[HSE06, on the structure from r²SCAN, of the electrons alone, at long wavelengths] rhombohedral barium tellurite [R3m]: index of refraction calculated with HSE06 = 2.039, birefringence at the HSE06 level = 0.111
[HSE06, on the structure from r²SCAN+rVV10, of the electrons alone, at long wavelengths] orthorhombic H2 P2 Pt1 [Pbca]: index of refraction calculated with HSE06 = 2.946, birefringence at the HSE06 level = 0.299